Crystal  Symmetry  Method  Result
Ti4Co5Ni  P4/mmm  PBEsol  unit cell volume 121.2 Å³; number of atoms in the cell 10
Y3Cu2Ag  P4/mmm  PET-MAD-S 1.6 (machine-learned potential)  unit cell volume (6 atoms) 130.9 Å³
CuGeBiSe  R3m  r2SCAN  unit cell volume (hexagonal axes) 309.2 Å³; number of formula units Z 3; volume per atom 25.76 Å³
Mn5SbAs4  Immm  r2SCAN  unit cell volume 375.5 Å³; number of atoms in the cell 20
Y3Co13B2  P6/mmm  r2SCAN  unit cell volume (Z = 1) 230.2 Å³; volume per atom 12.79 Å³
Ba3Sc2WO9  P-3m1  r2SCAN  unit cell volume (Z = 1) 210.0 Å³
RaAgSF  P4/nmm  HSE06  unit cell volume 179.8 Å³; number of formula units Z 2; volume per atom 22.48 Å³
La2YLuO6  P-6m2  r2SCAN  unit cell volume (Z = 1) 203.3 Å³
Ge11C  P3m1  optPBE-vdW  unit cell volume (Z = 1) 265.3 Å³; volume per atom 22.11 Å³
BeAg2SnTe4  Ama2  PBEsol  unit cell volume 945.8 Å³; number of atoms in the cell 32; volume per atom 29.56 Å³
Sr2AlNbO6  C2/m  SOGGA  unit cell volume 233.2 Å³; number of atoms in the cell 20
MnSnH3  Cmcm  PBE+D3(BJ)  unit cell volume 179.9 Å³; number of atoms in the cell 20
AgZr4InC2  P-6m2  r2SCAN+rVV10  unit cell volume (8 atoms) 141.9 Å³
Sc5Sn3  P6_3/mcm  PBEsol  unit cell volume 363.1 Å³; number of atoms in the cell 16; volume per atom 22.69 Å³
CsNaHgS2  I-4m2  PBEsol0  unit cell volume (Z = 2) 268.9 Å³
TaNb2N3  C2/m  r2SCAN  unit cell volume 259.4 Å³; number of atoms in the cell 24
cubic Laves phase SrPd2  Fd-3m  PBEsol  unit cell volume 471.0 Å³; number of formula units Z 8; volume per atom 19.63 Å³
Ga4SiGeSe2  I-4  r2SCAN+D3(BJ)  unit cell volume 369.7 Å³; number of formula units Z 2
ZrGeN2  P4/mmm  MACE-MPA-0 (machine-learned potential)  unit cell volume 49.06 Å³; number of atoms in the cell 4; volume per atom 12.26 Å³
Al4P2AsSb  Pmm2  SevenNet-l3i5 (machine-learned potential)  unit cell volume 189.0 Å³; number of formula units Z 1
ZnHg3Se2Te2  Cmm2  Stillinger-Weber (force field)  unit cell volume 470.7 Å³; number of atoms in the cell 16
ZnPo (zinc polonide)  F-43m  r2SCAN  unit cell volume 253.0 Å³; number of atoms in the cell 8
YAlF6  R-3m  r2SCAN  unit cell volume (hexagonal axes) 251.5 Å³; number of formula units Z 3
Ru2PtNi  C2/m  PBE  unit cell volume (8 atoms) 108.7 Å³; volume per atom 13.59 Å³